[DFT (PBEsol)] tetragonal ScCeSi in I4/mmm, (0 0 1) face, 7.8 Å film (remark: doubtful): DOS within ~0.2 eV of EF = 3.479 states/eV per atom, maximum site-projected spin moment = 0.980 μ_B
[r2SCAN meta-GGA] tetragonal BiPd₁₂Hf₃ in P4/mmm: Bi 6p electron count per atom (filled states) = 3.1, centroid of the occupied Bi 6p PDOS (EF = 0) = -4.37 eV